Computed values

[r²SCAN] Sb3O4Cl [P2/c]: elastic constant (C11) = 63.4 GPa, elastic constant (C12) = 36.7 GPa, elastic constant (C13) = 14.8 GPa, elastic constant (C22) = 54.2 GPa, elastic constant (C23) = 15.0 GPa, elastic constant (C33) = 102 GPa